monoclinic Si₃GeO₈ in C2, #5 was studied in GGA-PBEsol, where its cell volume V equals 354.7 Å³, its number of formula units Z equals 2 and its volume per atom equals 14.78 Å³.
Within GGA-PBEsol, CuNbO3 in P21/c is found to have a unit cell volume (20 atoms) of 217.8 Å³.
beta-Sn was studied in r²SCAN, where its volume of the unit cell (4 atoms) equals 110.3 Å³.
orthorhombic Rb₁₀Cu₂Cd₃Sn₃Sb₂ in Cmcm, #63 was studied in r²SCAN, where its conventional cell volume equals 3178 Å³ and its number of formula units Z equals 4.
Within GGA-PBE, rhombohedral Cu₅Zn₂ in R3̄m, #166 is found to have a unit cell volume (hexagonal axes, 21 atoms) of 264.4 Å³.
tetragonal CsMg₂Cd₂P₃ in P4mm, #99 was studied in GGA-PBEsol, where its unit cell volume (8 atoms) equals 198.6 Å³ and its volume per atom equals 24.82 Å³.
orthorhombic MgCdZn₄Se₂Te₄ in C222, #21 was studied in vdW-DF3-opt2, where its unit cell volume (24 atoms) equals 680.9 Å³ and its volume per atom equals 28.37 Å³.
tetragonal RbFe₂As₂ in I4/mmm, #139 was studied in PET-OMat-S (machine-learned potential) (remark: doubtful: it relaxed to a cell whose proportions differ from the given one's by over 8%), where its volume of the conventional unit cell (Z = 2) equals 210.9 Å³ and its volume per atom equals 21.09 Å³.